Calculations on the Sc-Zr compound ScZr$_{8}$ (I4/mmm) with DFT-r2SCAN yield an electron population outside the atomic regions per formula unit of 0.03.
Calculations on the Ba-Au-In compound Ba$_{5}$Au$_{2}$In (I4/mcm) with DFT-r2SCAN yield an electron population outside the atomic regions per formula unit of 0.04.
With r2SCAN+rVV10, we obtain for K$_{8}$At$_{3}$Br$_{4}$ (C2/m) an electron population outside the atomic regions per formula unit of 0.51.
With r2SCAN+rVV10, we obtain for Sr$_{4}$SbS$_{2}$ (Cmcm) an electron population outside the atomic regions per formula unit of 0.33.